Computed values

At the HSE12 level, V2Ru3Zn [P4/mmm] shows a volume of 13.2 Å^3/atom.

At the RPBE level, SrCo<sub>2</sub>Ga<sub>5</sub> [Immm] shows a N adsorption energy (RPBE) of 0.17 eV.